DFT results

InTe (indium monotelluride) (space group P6<sub>3</sub>/mmc, No. 194) by PET-MAD-S 1.6 (machine-learned potential) -> energy relative to the I4/mcm phase 99.28 meV/atom